Formula, Symmetry, System, Theory, Remark, Result
BaMo₂O₃(PO₄)(P₂O₇), Cc, -, r2SCAN+U, -, enthalpy of formation -2.46 eV per atom
MgIn₂HfO₆, R3, -, DFT-LDA, doubtful, directionally averaged hole effective mass (harmonic mean) 2.579 m₀
W₃MoSe₄S₄, P3m1, -, r2SCAN+rVV10 and r2SCAN, -, dimensionless Fröhlich hole–phonon coupling constant 0.016; hole polaron stabilization energy 0.58 meV; hole effective mass including the polaron correction 0.76 m₀
ordered In₀.₆Ga₀.₄N, R3m, -, DFT (PBEsol), -, lowest zone-centre optic mode frequency (negative when imaginary) 55.09 cm-1; mean κ_lat (T = 300 K) 52.09 W/m·K; lattice thermal conductivity perpendicular to the c axis at room temperature 61.88 W/m·K; mean κ_lat of the monoisotopic crystal at room temperature 53.76 W/m·K
pyrite-type ZnO₂, -, -, SevenNet-l3i5 (machine-learned potential), -, atomic volume 10.1 A^3/atom
Cs₂CoSe₂, Ibam, -, DFT (r2SCAN), -, bulk modulus K 20 GPa
Li₂TaNbO₄, P-6m2, -, DFT (r2SCAN), -, 5d orbital population per Ta atom (occupied states) 3.2; normalized first moment of the occupied Ta 5d projected density of states about the VBM -3.91 eV; 4d orbital population per Nb atom (occupied states) 3.3; normalized first moment of the occupied Nb 4d projected density of states about the VBM -4.03 eV; 2p orbital population per O atom (occupied states) 5.0; normalized first moment of the occupied O 2p projected density of states about the VBM -5.88 eV
Sc3Cu3Sb4, I-43d, -, DFT (r2SCAN), -, atomic volume 20.0 A^3/atom
AgAuF₄, I4/mcm, -, r2SCAN+SOC, "The undoped crystal's own electrons and holes change the coefficient by 10 μV/K or more up to 10¹⁹ per cm³ at 900 K, and the second set's often at heavier doping and lower temperature too. Those values hang on the gap, and on giving electrons and holes the same relaxation time. r2SCAN usually makes a gap too narrow. HSE06 gives these bands a gap of 2.66 eV; The holes are so heavy that they may hop rather than move in bands, which the calculation assumes", "intrinsic charge-carrier density (ni, 600 K) 5.2e+15 per cm³; intrinsic charge-carrier density (ni, 900 K) 6.5e+17 per cm³"
C₃₆H₃₀Ge₂O₂, P-1, -, hybrid DFT (HSE06), -, theoretical Eg (direct) 4.93 eV; theoretical band gap including spin-orbit coupling 4.93 eV
CdCo₂Se₄, Fd-3m, -, hybrid DFT (HSE06), -, theoretical bandgap energy 1.02 eV
CaLaB₁₂, Fm-3m, -, DFT (r2SCAN), -, elastic tensor component C11 472 GPa; elastic tensor component C12 17.4 GPa; elastic tensor component C44 72.9 GPa
CaPd₂Ag₃, P6/mmm, -, DFT (r2SCAN), -, "ħω_p 5.49 eV; r.m.s. Fermi speed 8.94 ×10⁵ m/s; ρ0 × λ 15.2 ×10⁻¹⁶ Ω m²; ωp,min 5.43 eV; largest principal value of ωp 5.62 eV; best-axis ρλ 14.1 ×10⁻¹⁶ Ω m²"
Na8Mo2N4SO3, P1, at 7.5 GPa, DFT (r2SCAN), -, theoretical bandgap energy 2.92 eV
Ba₃SiO₅, P-43m, -, DFT (r2SCAN), -, largest longitudinal component of the piezoelectric stress tensor in any direction 0.84 C/m2; maximum longitudinal piezoelectric strain coefficient 11.2 pC/N; largest shear piezoelectric modulus d 19.5 pC/N; hydrostatic charge coefficient dh (absolute value) 0.0 pC/N; largest longitudinal piezoelectric voltage constant 77.4 mV m/N; largest squared electromechanical coupling coefficient for thickness vibration 3.9 %
KCd₃Cl₇·4H₂O, P2₁/m, -, r2SCAN+rVV10, -, effective electron mass in the b direction 0.41 m₀; electron m* at 18° relative to the a axis 0.42 m₀; electron effective mass at 18° from the normal to the ab plane 0.50 m₀
MgZn₅O₆, P-3m1, -, r2SCAN+D4, -, electron effective mass 0.25 m₀
Ca₃GaAs₃, Pnma, -, hybrid DFT (HSE06), -, theoretical Eg (direct) 1.03 eV; theoretical band gap including spin-orbit coupling 0.97 eV
C₁₄H₁₉NO₄S, P2₁, -, hybrid DFT (HSE06), -, theoretical bandgap energy 4.88 eV
RbC₂O₂, C2/m, -, r2SCAN+SOC, -, spin-orbit-induced spin splitting in the valence band 0.00 meV; valence-band linear Rashba/Dresselhaus spin-splitting coefficient 0.00 eV Å; conduction band spin-splitting energy 0.00 meV; linear spin-splitting coefficient of the conduction band 0.00 eV Å
CsTl2NbTe4, I-42m, -, mBEEF, -, enthalpy of formation -0.59 eV per atom
Tl₂SnTeO₆, P-31c, -, r2SCAN+rVV10, -, average Bader volume per Tl atom 30.1 Å^3; average Bader volume per Sn atom 10.2 Å^3; average Bader volume per Te atom 8.7 Å^3; average Bader volume per O atom 15.0 Å^3
HfCo₂SiC, Cmcm, -, DFT (r2SCAN), -, average partial charge on hafnium by Bader partitioning 1.94 e; average partial charge on cobalt by Bader partitioning -0.28 e; average partial charge on silicon by Bader partitioning 0.16 e; average partial charge on carbon by Bader partitioning -1.54 e
La₂PdCuGe₂, P-6m2, -, DFT (r2SCAN), -, ρλ product along the least favorable axis 271 ×10⁻¹⁶ Ω m²